Simulation summary

At the at 0 K, r2SCAN level, K2PrSbS4 [C2] shows a largest clamped electro-optic coefficient of 18.19 pm/V, a max. n³r^S of 257.7 pm/V and a maximum clamped EO figure of merit n³r/εr (εr in the field direction) of 15.59 pm/V.